Pd₃NiSb₁₂ (R-3) | PBE | unit cell volume (hexagonal axes, Z = 3): 1279 Å³
RbBa₂ReO₆ (P2₁/c) | r2SCAN | unit-cell volume (Z = 2): 343.4 Å³